{"compound": "Ca₂NiPd₂", "space_group": "Immm, #71", "method": "DFT (r2SCAN)", "cell volume (Z = 2) [Å³]": 200.5, "volume per atom [Å³]": 20.05}
{"compound": "Mn₂Cr₃O₁₂", "space_group": "P2₁/c, #14", "method": "r²SCAN+U", "conventional cell volume [Å³]": 944.5, "number of atoms in the cell": 68}
{"compound": "CaZnIn", "space_group": "Pnma, #62", "method": "DFT (r2SCAN)", "volume of the conventional unit cell [Å³]": 283.7, "number of formula units Z": 4, "volume per atom [Å³]": 23.64}
{"compound": "Zr3Re4Os5", "space_group": "P3m1", "method": "DFT (r2SCAN)", "unit-cell volume (12 atoms) [Å³]": 197.9}